| Compound | Space group | Functional | Result |
|---|---|---|---|
| CsLiZrBr6 | P-31c | r²SCAN + spin-orbit coupling | valence-band spin splitting 0.00 meV; valence-band spin-splitting coefficient α 0.00 eV Å; conduction-band spin splitting 0.00 meV; spin-splitting coefficient α for conduction electrons 0.00 eV Å |
| Na2AgPaTe4 | P2/m | r²SCAN + spin-orbit coupling | valence-band spin splitting 0.00 meV; valence-band spin-splitting coefficient α 0.00 eV Å; conduction-band spin splitting 0.00 meV; spin-splitting coefficient α for conduction electrons 0.00 eV Å |
| BaSr2Al2P4 | C2/m, no. 12 | r²SCAN + spin-orbit coupling | valence-band spin splitting 0.00 meV; valence-band spin-splitting coefficient α 0.00 eV Å; conduction-band spin splitting 0.00 meV; spin-splitting coefficient α for conduction electrons 0.00 eV Å |
| Ba2SbI | R-3m, no. 166 | r²SCAN + spin-orbit coupling | valence-band spin splitting 0.00 meV; valence-band spin-splitting coefficient α 0.00 eV Å; conduction-band spin splitting 0.00 meV; spin-splitting coefficient α for conduction electrons 0.00 eV Å |
| Cs2KCo(CN)6 | P21/c, no. 14 | r²SCAN + spin-orbit coupling | valence-band spin splitting 0.00 meV; valence-band spin-splitting coefficient α 0.00 eV Å; conduction-band spin splitting 0.00 meV; spin-splitting coefficient α for conduction electrons 0.00 eV Å |
| KZnAs | P-6m2, no. 187 | r²SCAN + spin-orbit coupling | valence-band spin splitting 0.00 meV; conduction-band spin splitting 0.00 meV |
| Na2LiAlH6 | R-3, no. 148 | r²SCAN + spin-orbit coupling | valence-band spin splitting 0.00 meV; valence-band spin-splitting coefficient α 0.00 eV Å; conduction-band spin splitting 0.00 meV; spin-splitting coefficient α for conduction electrons 0.00 eV Å |
| LiPbInCl6 | P-31c, no. 163 | r²SCAN + spin-orbit coupling | valence-band spin splitting 0.00 meV; valence-band spin-splitting coefficient α 0.00 eV Å; conduction-band spin splitting 0.00 meV; spin-splitting coefficient α for conduction electrons 0.00 eV Å |
| Na3Ba3BiAs2 | P-62m, no. 189 | r²SCAN + spin-orbit coupling | valence-band spin splitting 0.00 meV; conduction-band spin splitting 0.00 meV |
| KLuO2 | R-3m, no. 166 | r²SCAN + spin-orbit coupling | valence-band spin splitting 0.00 meV; valence-band spin-splitting coefficient α 0.00 eV Å; conduction-band spin splitting 0.00 meV; spin-splitting coefficient α for conduction electrons 0.00 eV Å |
| C12H19Cl3O2 | P21 | r²SCAN + spin-orbit coupling | valence-band spin splitting 0.00 meV; conduction-band spin splitting 0.00 meV |
| CaY2SnO6 | R-3, no. 148 | r²SCAN + spin-orbit coupling | valence-band spin splitting 0.00 meV; valence-band spin-splitting coefficient α 0.00 eV Å; conduction-band spin splitting 0.00 meV; spin-splitting coefficient α for conduction electrons 0.00 eV Å |